Computed values

DFT (PBEsol) run on InGa5Sb3BiAs2 (Pm, No. 6) finished: unit-cell volume = 334.7 Å³, number of atoms in the cell = 12